DFT results

MnNiCu2 in I-4m2
functional: DFT (r2SCAN)
energy of formation: -0.1 eV/atom

trigonal KCoSbF$_{6}$ in P3
functional: r²SCAN+U
magnetisation: 0.26 T

hexagonal Zr$_{6}$AlSb$_{2}$ in P$\bar{6}$2m
functional: DFT (r2SCAN)
states at the Fermi level: 0.30 per eV per atom

CaLaCr2O6 in Pmn21
functional: r²SCAN+U
nearest neighbours (Cr–O): 1.93 Å
nearest neighbours (Ca–O): 2.35 Å
nearest neighbours (La–O): 2.39 Å

monoclinic Zn$_{4}$V$_{2}$O$_{9}$ in P2$_{1}$, interstitial zinc
functional: r²SCAN with HSE06 band edges
unpaired electrons (charge +2): 0.00
unpaired electrons (charge +1): 1
unpaired electrons (charge 0): 2

tetragonal BeZnSi$_{2}$Sb$_{4}$ in I$\bar{4}$
functional: DFT (PBEsol)
volume: 26 Å³/atom

cubic Pd$_{7}$Cu in Fm$\bar{3}$m
functional: DFT (r2SCAN)
mean on site force constant (Pd): 147 N/m
mean on site force constant (Cu): 75 N/m

Ca3Ag2Zn7 in R-3m
functional: DFT (r2SCAN)
bulk modulus: 64 GPa

chalcopyrite cadmium silicon phosphide, cobalt replacing cadmium, defect formation energy minimized over growth conditions
functional: r²SCAN with HSE06 band edges
formation energy with Fermi level in mid gap: 1.24 eV

Bi6Ti3RuO18 in P1
functional: DFT (r2SCAN)
states at the Fermi level per eV per atom of its element (Bi 6s): 0.037
states at the Fermi level per eV per atom of its element (Bi 6p): 0.014
states at the Fermi level per eV per atom of its element (Ti 3d): 0.032
states at the Fermi level per eV per atom of its element (Ru 4d): 1.36
states at the Fermi level per eV per atom of its element (O 2p): 0.15

Im-3m Ta(110) on Fd-3m Si(110)
functional: r²SCAN+rVV10
shortest distance across: 2.49 Å
interface dipole: -0.0345 eV

monoclinic Li$_{2}$NiO$_{3}$ in C2/m, cobalt replacing nickel, 1 out of 12
functional: DFT (PBEsol)
net spin moment of the cell: 1 μB
largest spin moment on one atom: 0.698 μB